Calculated properties

compound	space group	theory	remark	result	measured
tetragonal dimanganese antimonide	P4/nmm, tetragonal	r²SCAN	the magnetic order is undecided	maximum atomic magnetic moment μ_max 4.24 Bohr magnetons; net magnetization 0.18 T; abs(P(EF)) 52 %; energy advantage of parallel spin alignment over the best alternative arrangement -70 meV per magnetic atom	ordered moment 3.87 μB (Cu2Sb type, for Mn, M(II) site), saturation magnetisation 0.29 T (293 K)
orthorhombic Ba2 Hf1 S5 Zn1	Cmc2₁, orthorhombic	HSE06 with spin–orbit coupling	-	intrinsic Seebeck coefficient at 900 K -732 μV/K	-
monoclinic I3 Os1 Pr3	P2₁/m, monoclinic	HSE	4f levels left out	calculated Eg^dir 0.45 eV; calculated electronic band gap Eg with SOC included 0.40 eV; calculated direct band gap with SOC 0.40 eV	-
Sr3Co2NbO9	C2	r2SCAN+U	-	second-order elastic constant C44 57.0 GPa; second-order elastic constant C55 81.0 GPa; second-order elastic constant C66 58.8 GPa; second-order elastic constant C15 14.1 GPa; second-order elastic constant C25 8.4 GPa; second-order elastic constant C35 5.5 GPa	-
monoclinic Cu2 Ge1 S2 Te2 Zn1	C2, monoclinic	r2SCAN's bands fitted to HSE06's (with spin-orbit coupling)	-	bandgap of the input band structure (HSE06 with SOC) 1.00 eV	-
trigonal Au1 Ni3 Sn2	P3̄m1, trigonal	HSE	without LO-TO splitting	highest phonon wavenumber at q = 0 (without LO–TO splitting) 214 cm-1	-
trigonal Ba3 Hf1 O9 Ti1 Zr1	P3m1, trigonal	GGA-PBEsol	-	formation enthalpy -3.34 eV/atom	-
hexagonal Ag1 B1 Ca1 Ni3	P6/mmm, hexagonal	r²SCAN	-	electron-phonon interaction constant λel-ph 0.16; percentage of the electron-phonon coupling constant λ from the three lowest branches 12 %; superconducting Tc 0.00 K; superconducting critical temperature Tc (anisotropic calculation) 0.00 K; phonon-enhanced Sommerfeld coefficient 4.8 mJ/(K² mol of formula units); density of states at the Fermi level for both spins 0.29 per eV per atom	-